## FrTl₂Cl₃ (I4/mmm)
r2SCAN meta-GGA results
cell volume (12 atoms): 453.6 Å³
volume per atom: 37.80 Å³

## InZrTaN₄ (Imma)
r2SCAN meta-GGA results
conventional cell volume: 369.9 Å³
number of formula units Z: 4
volume per atom: 13.21 Å³